Calculated properties

Task: estimate the r2SCAN+rVV10 result for the indium gallium phosphide InGaP2 (#156).
Answer: unit cell volume 90.91 Å³, number of formula units Z 1 and volume per atom 22.73 Å³

Task: estimate the MACE-MPA-0 (machine-learned potential) result for the gallium phosphide GaP (#136).
Answer: cell volume V 175.4 Å³ and number of atoms in the cell 8

Q: What does PET-MAD-S 1.6 (machine-learned potential) give for Au4CaSrY2Zn4 (#12)?
A: The volume of the unit cell is 527.9 Å³ and the number of atoms in the cell is 24.

Q: What does PBEsol give for intermetallic RuNi2Cu5 (#12)?
A: The conventional cell volume (Z = 2) is 182.8 Å³.

Task: estimate the r2SCAN result for O6P2Sr (#5).
Answer: conventional cell volume (36 atoms) 516.6 Å³

Task: estimate the PBEsol result for intermetallic Ru5CoAl4 (#123).
Answer: unit cell volume (10 atoms) 129.3 Å³ and volume per atom 12.93 Å³

Q: What does MACE-MPA-0 (machine-learned potential) give for Ta2MoNi (P4/mmm)?
A: The volume of the conventional unit cell (4 atoms) is 62.94 Å³ and the volume per atom is 15.73 Å³.

Q: What does MACE-MPA-0 (machine-learned potential) give for the yttrium gold oxide YAuO2 (#166)?
A: The unit cell volume (hexagonal axes) is 205.0 Å³ and the number of atoms in the cell is 12.

Task: estimate the LDA result for the tungsten phosphide WP (#187).
Answer: volume of the conventional unit cell 28.18 Å³ and number of formula units Z 1

Task: estimate the r2SCAN result for Bi7Ta3O18 (C2/m).
Answer: volume of the unit cell 1634 Å³ and number of atoms in the cell 112

Q: What does r2SCAN give for Sc4Co3Ir (Pmmm)?
A: The conventional cell volume (Z = 1) is 126.6 Å³.

Task: estimate the LDA result for the platinum tantalum fluoride PtTaF6 (#225).
Answer: conventional cell volume (Z = 4) 600.9 Å³

Task: estimate the HSE06 result for the lanthanum tungsten oxide La3WO7 (#63).
Answer: unit cell volume 648.6 Å³ and number of atoms in the cell 44

Task: estimate the PET-OMat-S (machine-learned potential) result for intermetallic CoIr2In3 (#164).
Answer: unit cell volume (Z = 1) 100.5 Å³

Task: estimate the LDA result for Zr2HfTiO8 (P1).
Answer: unit cell volume 130.0 Å³, number of formula units Z 1 and volume per atom 10.83 Å³

Q: What does r2SCAN give for the lead cadmium sulfide Pb2CdS3 (#71)?
A: The cell volume (Z = 2) is 294.5 Å³ and the volume per atom is 24.54 Å³.